Crystal  Space group  Method  ΔHf [eV per atom]
BaAg2TiSSe3  Cm  MACE-MPA-0 (machine-learned potential)  -0.97
YCuIn4  Cmcm  r2SCAN meta-GGA  -0.31